First-principles data

Sc2N [I41/amd] was studied in DFT-r2SCAN, where its unit cell volume (12 atoms) equals 192.9 Å³. Ru5 W1 [P-62m, #189] was studied in PET-OMAD-S (machine-learned potential), where its cell volume V equals 82.11 Å³ and its number of formula units Z equals 1. Within DFT-PBEsol, Br1 S3 Sb2 Sc1 Se1 [Cm, #8] is found to have a unit cell volume of 378.0 Å³, a number of atoms in the cell of 16 and a volume per atom of 23.62 Å³. Within rVV10, Nb1 Se7 Te1 W3 [P3m1, #156] is found to have a conventional cell volume of 268.0 Å³ and a number of atoms in the cell of 12. Pt [Fm-3m] was studied in DFT-r2SCAN, where its unit cell volume (4 atoms) equals 61.73 Å³ and its volume per atom equals 15.43 Å³. Within DFT-r2SCAN, BaLa5Ga3 [I4/mmm] is found to have a unit cell volume (36 atoms) of 1194 Å³. Nb3MoCo4Si4 [Pm] was studied in PET-OMat-S (machine-learned potential), where its cell volume V (Z = 1) equals 159.2 Å³. Within DFT-r2SCAN, Sr5(AsO4)3F [P63/m] is found to have a unit cell volume of 642.6 Å³ and a number of atoms in the cell of 42. Within BEEF-vdW, Ba2 O6 Sr1 W1 [Fm-3m, #225] is found to have a volume of the conventional unit cell (Z = 4) of 661.6 Å³. Ga1 Hf1 Zn1 [Imma, #74] was studied in DFT-r2SCAN, where its unit cell volume equals 195.2 Å³, its number of atoms in the cell equals 12 and its volume per atom equals 16.27 Å³. Within r2SCAN+rVV10, In3 Mn1 Rh4 [P4/mmm, #123] is found to have a unit cell volume (8 atoms) of 125.8 Å³. Within DFT (LDA), Cs2 F8 Mg1 Tl2 Zn1 [Amm2, #38] is found to have a volume of the conventional unit cell of 453.8 Å³ and a number of formula units Z of 2. Within DFT-PBEsol, Ag5 Al4 [P-1, #2] is found to have a volume of the conventional unit cell (Z = 1) of 145.3 Å³. Within PET-MAD-S 1.6 (machine-learned potential), Ge1 Si3 Ti2 [C2221, #20] is found to have a cell volume V of 343.8 Å³ and a number of formula units Z of 4. Within DFT-PBEsol, Cs2 P1 Sb1 Zn2 [Pmma, #51] is found to have a unit cell volume (12 atoms) of 376.3 Å³. high-temperature clinoenstatite (MgSiO3) [C2/c] was studied in PET-OMat-S (machine-learned potential), where its cell volume equals 447.0 Å³ and its number of atoms in the cell equals 40. C1 Pb2 Sn1 [Pmn21, #31] was studied in DFT-r2SCAN, where its cell volume (8 atoms) equals 223.8 Å³. Hf3Ru2Ni [P4/mmm] was studied in SevenNet-0 (machine-learned potential), where its conventional cell volume (Z = 1) equals 100.8 Å³. N2 O2 Ti3 [R-3m, #166] was studied in DFT-r2SCAN, where its unit cell volume (hexagonal axes) equals 223.7 Å³, its number of atoms in the cell equals 21 and its volume per atom equals 10.65 Å³. Within HISS, Pb1 S1 Sn1 Te1 [C2/m, #12] is found to have a unit cell volume of 464.5 Å³, a number of formula units Z of 4 and a volume per atom of 29.03 Å³. Within DFT-PBEsol, layered perovskite Sr2MoO4 [I4/mmm, #139] is found to have a unit cell volume (Z = 2) of 193.3 Å³ and a volume per atom of 13.80 Å³. In5Ga3P3Sb5 [Pm] was studied in DFT-PBEsol, where its unit cell volume equals 459.4 Å³ and its number of atoms in the cell equals 16. Within GAM, Ge1 Y1 [P21/m, #11] is found to have a volume of the unit cell (Z = 2) of 91.81 Å³ and a volume per atom of 22.95 Å³. Within PET-OMAD-S (machine-learned potential), willemite-II Si3N4 [I-43d] is found to have a unit cell volume (28 atoms) of 269.4 Å³ and a volume per atom of 9.621 Å³. Ir1 P1 Rh1 [F-43m, #216] was studied in DFT-r2SCAN, where its unit-cell volume (12 atoms) equals 168.7 Å³ and its volume per atom equals 14.06 Å³. Bi3SbO2Te4 [Cm] was studied in DFT-r2SCAN, where its volume of the conventional unit cell (20 atoms) equals 594.2 Å³ and its volume per atom equals 29.71 Å³. Within DFT-PBEsol, ZnCSe3 [R-3c] is found to have a unit cell volume (hexagonal axes, Z = 6) of 595.3 Å³. Be1 Br4 Cu2 [I-42m, #121] was studied in PET-MAD-S 1.6 (machine-learned potential), where its conventional cell volume (Z = 2) equals 333.4 Å³. Ag2 Cd1 Se4 [I41/a, #88] was studied in DFT-PBEsol, where its unit cell volume equals 620.6 Å³ and its number of formula units Z equals 4. TaPd5Au2 [I4/mmm] was studied in DFT-r2SCAN, where its unit cell volume equals 251.8 Å³, its number of atoms in the cell equals 16 and its volume per atom equals 15.74 Å³. Cu [Fm-3m, #225] was studied in DFT-PBE, where its conventional cell volume equals 47.64 Å³, its number of atoms in the cell equals 4 and its volume per atom equals 11.91 Å³. Within DFT-r2SCAN, Fe3 Si1 Zr2 [Cmcm, #63] is found to have a unit-cell volume of 353.0 Å³, a number of atoms in the cell of 24 and a volume per atom of 14.71 Å³.